{"formula": "magnesium orthogermanate", "sg": "Imma", "case": "Li on the Mg site (Li(Mg)), on the 4e position, fractional coordinates 0, 0.25, 0.64", "xc": "r2SCAN with HSE06 band edges", "remark": "further charges may be stable", "trap level Et − Ev (-/0) [eV]": 1.67, "trap depth Ec − Et (-/0) [eV]": 3.26}
{"formula": "triclinic La2W2O9", "case": "O self-interstitial (O(i))", "xc": "r2SCAN with HSE06 band edges", "trap level Et − Ev (2-/0) [eV]": 2.23, "trap depth Ec − Et (2-/0) [eV]": 2.25}
{"formula": "chalcopyrite CuBSe2", "case": "Se-on-B antisite (Se(B))", "xc": "r2SCAN with HSE06 band edges", "trap level Et − Ev (0/+) [eV]": 0.47, "trap depth Ec − Et (0/+) [eV]": 1.92, "trap level Et − Ev (-/0) [eV]": 1.10, "trap depth Ec − Et (-/0) [eV]": 1.29, "trap level Et − Ev (2-/-) [eV]": 1.56, "trap depth Ec − Et (2-/-) [eV]": 0.83}
{"formula": "cubic antiperovskite Sr3SnO", "case": "Sr vacancy defect (Vac(Sr))", "xc": "hybrid DFT (HSE06)", "trap level Et − Ev (-/0) [eV]": 0.00, "trap depth Ec − Et (-/0) [eV]": 0.16, "trap level Et − Ev (2-/-) [eV]": 0.00, "trap depth Ec − Et (2-/-) [eV]": 0.16}
{"formula": "minrecordite CaZn(CO3)2", "case": "F on the O site (F(O))", "xc": "hybrid DFT (HSE06)", "remark": "further charges may be stable", "trap level Et − Ev (-/+) [eV]": 3.98, "trap depth Ec − Et (-/+) [eV]": 2.20}
{"formula": "AgMg2AlTe4", "sg": "I-42m", "case": "Te vacancy defect (Vac(Te))", "xc": "r2SCAN+rVV10 with HSE06 band edges", "trap level Et − Ev (0/2+) [eV]": 0.75, "trap depth Ec − Et (0/2+) [eV]": 1.93, "trap level Et − Ev (-/0) [eV]": 1.90, "trap depth Ec − Et (-/0) [eV]": 0.78, "trap level Et − Ev (2-/-) [eV]": 2.50, "trap depth Ec − Et (2-/-) [eV]": 0.18}
{"formula": "AgGa3As2Se2", "sg": "P-4m2", "case": "Si on the Ga site (Si(Ga)), crystallographic site 1d, (x, y, z) = (0, 0, 0.5)", "xc": "hybrid DFT (HSE06)", "trap level Et − Ev (0/+) [eV]": 0.94, "trap depth Ec − Et (0/+) [eV]": 0.00}
{"formula": "Ag2Zn3F8", "sg": "C2/m", "case": "Zn-on-Ag antisite (Zn(Ag))", "xc": "hybrid DFT (HSE06)", "trap level Et − Ev (0/+) [eV]": 3.48, "trap depth Ec − Et (0/+) [eV]": 0.12}